Within r²SCAN+rVV10, BaNp2S4 (Cmcm) is found to have a zz component of the Ba electric-field-gradient tensor in its principal axis system of 7.46 ×10²¹ V/m², a barium electric field gradient (EFG) asymmetry parameter of 0.00, an unsigned quadrupole coupling constant (QCC) of Ba of 42.6 MHz and a highest Ba NQR frequency of 21.3 MHz.

V6AuSn (Amm2) was studied in DFT-r2SCAN, where its ΔHf equals -0.09 eV/atom.